Simulation summary

When Pd₂Fe₂Zr₃As₄ in Pm is calculated with DFT-r2SCAN, the net magnetic moment is 4.14 μB per formula unit.

We ran DFT-r2SCAN on VSn₂La₁₂NaO₂₄ in R3 and found that its net magnetic moment is 0.00 μB per formula unit.

We ran DFT-r2SCAN on Al₃RbTe₅ in Cm and found that its net magnetic moment is 0.00 μB per formula unit.

We ran HSEsol on Sc₆Bi₁₇SbO₃₆ in P1 and found that its net magnetic moment is 0.00 μB per formula unit.